{"formula": "trigonal BNSb3", "sg": "P321", "xc": "DFT (r2SCAN)", "volume [Å³/atom]": 23}